Formula  Theory  Remark  Result
In0.0625Al0.6875Ga0.25N/GaN heterojunction, pseudomorphic on GaN(0001)  HSE06 with spin–orbit coupling  this method failed a lab check: barrier for holes  VBO (In0.0625Al0.6875Ga0.25N − GaN) -0.394 eV
K0.5Ag0.5Nb0.5Sb0.5O3/KNbO3 heterojunction, pseudomorphic on SrTiO3(001)  a dielectric-dependent hybrid with spin–orbit coupling  -  VBO (K0.5Ag0.5Nb0.5Sb0.5O3 − KNbO3) 0.035 eV; computed Eg(K0.5Ag0.5Nb0.5Sb0.5O3) 4.047 eV; computed Eg(KNbO3) 2.983 eV
NaTaO3/AgSbO3 heterojunction, pseudomorphic on SrTiO3(001)  a dielectric-dependent hybrid with spin–orbit coupling  -  VBO (NaTaO3 − AgSbO3) -0.993 eV; computed Eg(NaTaO3) 4.45 eV; computed Eg(AgSbO3) 0.999 eV
β-Al0.25In0.25Ga1.5O3/β-Al1.5Ga0.5O3 on β-Al0.5Ga1.5O3(001)  a dielectric-dependent hybrid with spin–orbit coupling  this method failed a lab check: barrier for holes  VBO (β-Al0.25In0.25Ga1.5O3 − β-Al1.5Ga0.5O3) 0.351 eV
Zn0.875Cd0.125O/Zn0.75Mg0.25O heterojunction, pseudomorphic on GaN(10−10)  HSE06 with spin–orbit coupling  this method failed a lab check: barrier for holes  VBO (Zn0.875Cd0.125O − Zn0.75Mg0.25O) 0.308 eV
Ge/Mg0.3125Zn0.6875Se heterojunction, pseudomorphic on GaAs(110)  HSE06 with spin–orbit coupling  -  VBO (Ge − Mg0.3125Zn0.6875Se) 1.772 eV; computed Eg(Ge) 0.711 eV; computed Eg(Zn0.6875Mg0.3125Se) 2.597 eV
Ga0.625Al0.375N/Ga0.4375Al0.5625N heterojunction, pseudomorphic on AlN(0001)  HSE06 with spin–orbit coupling  this method failed a lab check: barrier for holes  VBO (Ga0.625Al0.375N − Ga0.4375Al0.5625N) 0.169 eV
GaN/In0.1875Al0.3125Ga0.5N heterojunction, pseudomorphic on GaN(0001)  HSE06 with spin–orbit coupling  this method failed a lab check: barrier for holes  VBO (GaN − In0.1875Al0.3125Ga0.5N) -0.015 eV